Compound, Space group, Case, Functional, Result, experimental value
Al2BAs3, P3m1, +3.6% shear strain between [1-100] and [0001], GW (G₀W₀@PBE), theoretical band gap 1.02 eV, -
Li₂AuIn, F4̄3m, -, WC, density of states within about 0.2 eV of the Fermi level 0.303 states/eV per atom; mean Fermi velocity 10.63 10⁵ m/s, -
AlB2-type titanium diboride, P6/mmm, [11̄00] axis strained uniaxially by -2.4%, PET-MAD-S 1.6 (machine-learned potential), lowest optical phonon at the zone centre (negative if imaginary) 489.9 cm⁻¹, -
In₂SnP₂, R3m, -, DFT (r2SCAN), net magnetic moment 0.00 μB per atom, -
RbGeCl3, P213, -, DFT (r2SCAN), "highest vibration at Γ, without the longitudinal shift 312 cm⁻¹; strongest Raman line between 120 and 400 cm⁻¹ 288 cm⁻¹; scattering efficiency of the strongest Raman line between 120 and 400 cm⁻¹ 261.7 10⁻⁹ per cm and steradian; scattering efficiency of all the Raman lines between 120 and 400 cm⁻¹, longitudinal ones aside 789.3 10⁻⁹ per cm and steradian; share of the strongest Raman line between 120 and 400 cm⁻¹ in the spectrum's area 26 %", -
Ba₂AuPF₂, P6₃/mmc, -, DFT (r2SCAN), net magnetic moment 0.00 μB per atom, -
Ca5Mn2O7, R-3m, -, r2SCAN+U, formation energy -2.90 eV per atom, -
Cu2ZnO2, I4/mmm, -, hybrid DFT (HSE06), theoretical least direct gap 2.43 eV, -
Zr₂Ir₆B, Fm3̄m, (111)-oriented surface, RPBE, adsorption energy of H by RPBE -0.57 eV; adsorption energy of S by RPBE -2.02 eV; adsorption energy of H less that of S by RPBE 1.45 eV, -
zinc-blende ZnSe, F4̄3m, -2.4% (001) biaxial strain, DFT-PBEsol, bulk modulus 72 GPa, "unstrained ZnSe (zincblende, F-43m): bulk modulus = 62.4 GPa"
LiGeBO₄, I4̄, -, DFT (r2SCAN), formation energy -2.26 eV per atom, -
ordered Ga₀.₅Al₀.₅P, P4̄m2, -, PET-OMat-S (machine-learned potential), lowest optical phonon at the zone centre (negative if imaginary) 121.5 cm⁻¹; mean lattice thermal conductivity at 300 K 43.69 W/(m K); lattice thermal conductivity across the c axis at 300 K 47.70 W/(m K); lattice thermal conductivity along the c axis at 300 K 35.66 W/(m K); mean lattice thermal conductivity at 300 K with a single isotope of each element 44.86 W/(m K), -
mercury monoxide, R3̄c, -, r2SCAN+rVV10, formation energy -0.24 eV per atom, "HgO (yellow, Pnma): formation enthalpy = -90.46 kJ/mol (298 K)"
L12 ScAl3, Pm-3m, at 10 GPa, DFT (r2SCAN), lowest optical phonon at the zone centre (negative if imaginary) 281.3 cm⁻¹; electron-phonon coupling constant λ 0.166; electrons' mean free path at 300 K 29.71 nm, -
LiEuCl₃, Pnma, -, DFT (r2SCAN), density 4.06 g/cm³; energy above competing phases 34 meV/atom; cohesive energy 3.98 eV/atom, -
Hf2Ir6B, P4/mmm, -, DFT (r2SCAN), net magnetic moment 0.00 μB per atom, -